Simulation summary

With PET-OMat-S (machine-learned potential), we obtain for Cs₄In₂SeCl₉ (Cm) (far configuration) an interaction energy of the pair (negative for attraction) of -0.194 eV.
Calculations on Sc4CdGa11 (P4/mmm) (middle pair) with PET-OMAD-S (machine-learned potential) yield an interaction energy of the pair (negative for attraction) of -0.022 eV.
Calculations on ordered Hf₃.₅Ti₀.₅ZnGeC₂ (Aem2) (far configuration) with PET-MAD-S 1.6 (machine-learned potential) yield an interaction energy of the pair (negative for attraction) of 0.054 eV.
Calculations on Na₈SbSe₇ (Cm) (intermediate pair) with HISS (remark: doubtful: it includes the strain energy of another functional's geometry) yield an interaction energy of the pair (negative for attraction) of -1.027 eV.